Computed values

orthorhombic BaCu2P4 in Fddd, no. 70 by r2SCAN meta-GGA -> shear modulus 45.8 GPa, Young's modulus 116 GPa, Poisson ratio 0.26, density 4.91 g/cm³, hydrostatic bulk modulus 80.9 GPa, universal anisotropy index 0.18